DFT results

La$_3$P$_3$Se$_2$Sr$_3$Te (No. 8) | MS0 | unit cell volume (24 atoms) 735.3 Å³
defect chalcopyrite cadmium indium telluride | HSEsol | unit cell volume (Z = 2) 484.7 Å³
NbGe (F-43m) | PBEsol | unit cell volume (Z = 4) 192.7 Å³
Si$_2$Sn (No. 139) | MACE-MPA-0 (machine-learned potential) | unit cell volume 118.9 Å³ | number of formula units Z 2 | volume per atom 19.82 Å³
Ba3Zn2Cd (P-3m1) | PBEsol | unit cell volume (Z = 1) 199.4 Å³
Fe$_3$MnNi$_3$ (No. 160) | r²SCAN (remark: doubtful) | unit cell volume (hexagonal axes, Z = 3) 245.7 Å³ | volume per atom 11.70 Å³
InMg$_2$O$_6$Sb (No. 146) | r²SCAN | unit cell volume (hexagonal axes, Z = 3) 335.8 Å³
Cd$_4$Mg$_2$SeTe$_5$ (No. 8) | PET-OMAD-S (machine-learned potential) | unit cell volume 786.3 Å³ | number of atoms in the cell 24 | volume per atom 32.76 Å³
RuSi$_2$Zr$_6$ (No. 189) | LDA | unit cell volume 168.7 Å³ | number of formula units Z 1
Al$_2$Ho (No. 227) | r²SCAN | unit cell volume 475.4 Å³ | number of atoms in the cell 24 | volume per atom 19.81 Å³
Ba4TiCoO8 (Cmmm) | PET-OMat-S (machine-learned potential) | unit cell volume (Z = 2) 431.1 Å³
hexagonal CuNd3S7Si (P63) | r²SCAN | unit cell volume 519.8 Å³ | number of formula units Z 2
Co$_2$CuF$_9$ (No. 5) | r²SCAN+U | unit cell volume (24 atoms) 323.0 Å³
BaO$_6$PbRu$_2$ (No. 156) | r²SCAN | unit cell volume 147.6 Å³ | number of atoms in the cell 10 | volume per atom 14.76 Å³
Al$_2$Li$_2$O$_{10}$Si$_3$ (No. 2) | r²SCAN | unit cell volume 644.0 Å³ | number of atoms in the cell 68
CuNb (No. 123) | LDA | unit cell volume 28.10 Å³ | number of atoms in the cell 2
antifluorite rubidium sulfide | PBEsol | unit cell volume 453.0 Å³ | number of atoms in the cell 12 | volume per atom 37.75 Å³
HfN$_2$O$_4$TiY$_2$ (No. 5) | optB88-vdW+U | unit cell volume 250.2 Å³ | number of formula units Z 2 | volume per atom 12.51 Å³
Al$_2$Cu$_3$Mo (No. 123) | r²SCAN | unit cell volume 78.01 Å³ | number of atoms in the cell 6 | volume per atom 13.00 Å³
CCuNO (No. 11) | r²SCAN+D3(BJ) | unit cell volume 102.3 Å³ | number of atoms in the cell 8
Al$_3$CdIn$_4$La$_4$Mg$_4$ (No. 215) | PBEsol | unit cell volume 393.0 Å³ | number of atoms in the cell 16 | volume per atom 24.56 Å³
OSiZr$_3$ (No. 63) | PBEsol | unit cell volume (Z = 4) 321.3 Å³
CoF$_6$Zn$_2$ (No. 136) | r²SCAN+U+rVV10 | unit cell volume (Z = 2) 206.3 Å³
Cd$_2$Li$_2$RbTe$_4$Tl (No. 21) | LDA | unit cell volume 564.4 Å³ | number of formula units Z 2 | volume per atom 28.22 Å³